GeSi3 (P-4m2); G0W0 from r2SCAN, with spin-orbit coupling where it matters, averaged at 300 K, over all directions; mean hole mass by G0W0: 0.374 mₑ